First-principles data

Calculations on the (20-1) face of monoclinic Rh3Bi4 (C2/m) with DFT (r2SCAN) yield a work function of 3.98 eV. With r2SCAN+rVV10, we obtain for the (110) surface of zinc-blende GaBi (F-43m) a work function of 4.16 eV.